Simulation summary

According to derived from the RPA on the spins' coupling (on r2SCAN+U's orbitals), Bi3FeO6 [Cmc2_1, no. 36] (remark: too small to rank the orders) has an absolute difference in energy between parallel spins and the best other order by the RPA of 3.5 meV per magnetic atom.

At the r2SCAN with HSE06 band edges level, a Nb(Cu) center in CuNb13O33 [C2/m, no. 12] (remark: further charges may be stable; By its imaginary polar vibration the perfect crystal would distort at 0 K, and these numbers are for the undistorted form) shows a transition level above valence band (+3/+2) of 1.47 eV and a transition level below conduction band (+3/+2) of 0.51 eV.

According to r2SCAN+rVV10, Ca2RhIn [Cm, no. 8] (remark: metallic, and in good metals electrons carry most of the heat) has a bulk over shear modulus of 2.41, a longitudinal sound speed of 3.01 km/s, a transverse sound speed of 1.55 km/s, a mean sound speed of 1.74 km/s, a Debye temperature of 174 K and a minimum lattice thermal conductivity of 0.38 W/(m K).

According to r2SCAN, SrAgScSe2S [Cmcm, no. 63] has an energy above hull of 68 meV/atom, a cohesive energy of 4.43 eV/atom and a density of 5.16 g/cm³.

At the r2SCAN level, amorphous SiO2/largely crystalline HfO2 with a mixed oxide layer of 75% Nb and 25% Ta (remark: a learned potential made the glass) shows a threshold shift of -0.292 V, an added thickness of 3.323 Å and an energy per cation from its crystalline oxide of 0.034 eV.

At the r2SCAN level, TlPuHF6 [P1] shows an energy above hull of 84 meV/atom, a cohesive energy of 4.36 eV/atom, a density of 6.23 g/cm³ and a formation energy with spin-orbit coupling of -2.919 eV/atom.

At the r2SCAN level, the ScRh6P4 (0001) surface [P-6, no. 174] (ScRh3P termination above Rh3P3 and, on the other side, Rh3P3 termination above ScRh3P) shows a mean surface energy of 1.86 J/m² and a mean tensile surface stress averaged over directions of 1.3 N/m.

According to r2SCAN, Zr4GeSb7 [Pm, no. 6] has a theoretical band gap with spin-orbit coupling of 0.00 eV.

According to r2SCAN, CuSi [Immm, no. 71] has a reflectance (450 nm) of 57 %, a reflectance (550 nm) of 57 %, a reflectance (633 nm) of 58 % and a reflectance (650 nm) of 59 %.

At the r2SCAN+U level, zinc manganite (ZnMn2O4) [Fddd, no. 70] shows an electron density of states mass of 2.1 m_e, an effective density of conduction states at 300 K of 7.4e+19 per cm³, a distance to the next conduction band of its spin of 0.08 eV, a hole mass of 2.2 m_e, a hole density of states mass of 5.1 m_e and an effective density of valence states at 300 K of 2.9e+20 per cm³.

At the r2SCAN level, a random alloy of Cr0.5Ti0.5N [Fm-3m] shows a mean nearest neighbour distances (Cr–N) of 2.09 Å and a mean nearest neighbour distances (Ti–N) of 2.11 Å.

At the r2SCAN with HSE06 band edges level, an O(i) center in InAlO3 [P6_3/mmc, no. 194] (at the chemical potential limit most favorable to the defect) (remark: further charges may be stable) shows a formation energy with Fermi level at valence band top (charge 0) of 3.35 eV, a formation energy with Fermi level at valence band top (charge -1) of 5.96 eV and a formation energy with Fermi level at valence band top (charge -2) of 8.61 eV.